Simulation summary

According to r2SCAN, Au2In [Fd-3m] has a unit cell volume (Z = 8) of 488.0 Å³.

According to r2SCAN, Al [Fm-3m] has a volume of the unit cell (4 atoms) of 63.48 Å³.